Calculated properties

compound & symmetry & theory & result \\
\hline
Li$_2$CaTeI$_2$ & I4/mmm & r2SCAN+rVV10 & volume of the unit cell 349.4 Å³; number of formula units Z 2 \\
Cd2Sn2As3P & Fmm2 & r2SCAN meta-GGA & volume of the unit cell (32 atoms) 883.1 Å³ \\
CaFe$_2$Ge$_2$ & C2/m & GGA-PBE & volume of the unit cell (10 atoms) 168.7 Å³ \\
AlNbO$_4$ & C2/c & vdW-DF3-opt2 & volume of the unit cell (Z = 4) 229.5 Å³ \\
LaRhIn & P-62m & GGA-PBEsol & volume of the unit cell (Z = 3) 202.0 Å³ \\
Sr$_3$Pd$_4$In$_4$ & I$\bar{4}$3m & r2SCAN meta-GGA & volume of the unit cell 561.0 Å³; number of formula units Z 2; volume per atom 25.50 Å³ \\
Ba3AsBr3 & Pm-3m & r2SCAN meta-GGA & volume of the unit cell 290.1 Å³; number of atoms in the cell 7 \\
Ni2Au3CuSn6 & P-31m & SevenNet-0 (machine-learned potential) & volume of the unit cell (Z = 1) 247.6 Å³ \\
Ti$_2$S & P6$_3$/mmc & GGA-PBEsol & volume of the unit cell 93.11 Å³; number of formula units Z 2; volume per atom 15.52 Å³ \\
Hf$_9$Ta$_2$NbO$_3$ & P$\bar{3}$m1 & SevenNet-l3i5 (machine-learned potential) & volume of the unit cell 261.6 Å³; number of atoms in the cell 15 \\
Na$_2$BaSnTe$_4$ & I$\bar{4}$2m & r2SCAN+rVV10 & volume of the unit cell (16 atoms) 533.6 Å³; volume per atom 33.35 Å³ \\
NiZnAl$_2$ & Fm$\bar{3}$m & r2SCAN meta-GGA & volume of the unit cell 208.8 Å³; number of formula units Z 4 \\
Mn2Ga2Se5 & P-3m1 & r2SCAN+rVV10 & volume of the unit cell (Z = 1) 205.8 Å³; volume per atom 22.87 Å³ \\
LaB$_4$ & P4/mbm & revPBE & volume of the unit cell 226.6 Å³; number of atoms in the cell 20; volume per atom 11.33 Å³ \\
Ca$_3$ZnO$_4$ & Pm$\bar{3}$m & r2SCAN meta-GGA & volume of the unit cell 103.5 Å³; number of formula units Z 1 \\
CuHgInTe3 & P1 & GGA-PBEsol & volume of the unit cell 186.8 Å³; number of formula units Z 1 \\
Sr$_5$Al$_9$ & R$\bar{3}$m & GGA-PBE & volume of the unit cell (hexagonal axes) 1066 Å³; number of atoms in the cell 42 \\
SmPt2Si2 & P4/nmm & r2SCAN meta-GGA & volume of the unit cell 174.9 Å³; number of atoms in the cell 10 \\
Sc2ZnGeN4 & I-4 & r2SCAN+D3(BJ)-ATM & volume of the unit cell (Z = 2) 204.1 Å³ \\
Cs$_6$OTeS & P3m1 & PBEsol+D3(BJ) & volume of the unit cell (9 atoms) 320.5 Å³ \\
Ni$_3$AgCu$_2$Sn$_2$ & Pmm2 & GGA-PBE & volume of the unit cell 116.1 Å³; number of atoms in the cell 8 \\
TiSi & Cmmm & GGA-PBEsol & volume of the unit cell 56.48 Å³; number of atoms in the cell 4; volume per atom 14.12 Å³ \\
Mg4NiAg & P4/mmm & r2SCAN meta-GGA & volume of the unit cell 107.1 Å³; number of formula units Z 1 \\
hcp Cd & - & SevenNet-0 (machine-learned potential) & volume of the unit cell (2 atoms) 45.94 Å³ \\